Task: estimate the LDA result for Sr2Fe2BiAsN (space group Cm) ((1+1) SL) (remark: not the ground state; doubtful).
Answer: ΔE_f -0.69 eV atom⁻¹

Task: estimate the r2SCAN with HSE06 band edges result for O substituting for P in BaGe2P2 (space group P4_2mc).
Answer: ZPL of the conduction-band-to-defect transition (initial charge state 0) 0.66 eV, Franck–Condon relaxation energy on electron trapping by the 0 charge state 0.35 eV, mean phonon energy E_ph for capture of an electron by the 0 charge state 23 meV, Huang–Rhys factor S (lower bound, electron capture, q = 0) 15.3 and classical electron capture barrier ΔE_b (initial charge 0) 0.07 eV

Task: estimate the r2SCAN+rVV10 with HSE06 band edges result for a N antisite on the B site in h-boron nitride (space group P6_3/mmc) (growth conditions giving the lowest defect formation energy) (remark: further charges may be stable).
Answer: energy of defect formation with the Fermi level at the gap centre 6.06 eV

Q: What does r2SCAN give for Li3LuBi2 (space group P-3m1)?
A: The average volume per atom is 22.0 Å^3/atom.